According to r2SCAN+rVV10, Mg2C3 (Pnnm) (-3.6% biaxial strain in the (001) plane) has a mean atomic volume of 11.9 Å³ per atom.

According to optB88-vdW, Sr$_{2}$IrInO$_{6}$ (C2/m) has a net magnetic moment μ of 0.20 μ_B/atom.

According to r2SCAN+rVV10, Cd4TeSeS2 (I-42m, no. 121) (at T = 300 K) has a κ$_{L}$ along a of 4.4 W/m-K, a phonon thermal conductivity along b of 4.4 W/m-K and a lattice thermal conductivity along the c axis of 3.9 W/m-K.

According to r2SCAN+SOC, MnPd$_{2}$Pb (Fm$\bar{3}$m) ((001)-plane biaxial strain: -1.2%) has a calculated E$_{gap}$ of 0.00 eV.